Calculated properties

the interface between holmium and β-Ga2O3(-201) was studied in r2SCAN meta-GGA, where its interface energy equals -7.85 J m-2.